Simulation summary

Within r²SCAN, Cs2LiAgF6 (P-3m1) is found to have a unit cell volume (Z = 1) of 178.4 Å³ and a volume per atom of 17.84 Å³.

Li4SO (#123) was studied in MACE-MPA-0 (machine-learned potential), where its unit cell volume equals 71.92 Å³, its number of formula units Z equals 1 and its volume per atom equals 11.99 Å³.

AuIrHf4 (#123) was studied in r²SCAN, where its unit cell volume equals 117.1 Å³, its number of formula units Z equals 1 and its volume per atom equals 19.52 Å³.

BaNa2SiS4 (#121) was studied in PET-OMAD-S+D3(BJ) (machine-learned potential), where its unit cell volume (16 atoms) equals 367.6 Å³.

PdRhLiAs (#129) was studied in r²SCAN, where its unit cell volume equals 107.6 Å³ and its number of formula units Z equals 2.

Within r²SCAN, Ti6BGaSi (#174) is found to have a unit cell volume (9 atoms) of 134.3 Å³.

Within optB88-vdW, Sn2TeSe (#26) is found to have a unit cell volume of 247.4 Å³, a number of atoms in the cell of 8 and a volume per atom of 30.93 Å³.

Sr(N3)2 (C2/m) was studied in r²SCAN, where its unit cell volume equals 409.9 Å³, its number of atoms in the cell equals 28 and its volume per atom equals 14.64 Å³.

AgTi2 (#139) was studied in r²SCAN, where its unit cell volume equals 102.5 Å³, its number of atoms in the cell equals 6 and its volume per atom equals 17.08 Å³.

Within r²SCAN+rVV10, CeBaK2Se4 (#10) is found to have a unit cell volume of 261.6 Å³, a number of formula units Z of 1 and a volume per atom of 32.70 Å³.

Within SevenNet-0 (machine-learned potential), CuVTi2 (#131) is found to have a unit cell volume (Z = 2) of 116.6 Å³.

chalcopyrite AlAgS2 was studied in PET-OMAD-S (machine-learned potential), where its unit cell volume (Z = 4) equals 331.0 Å³.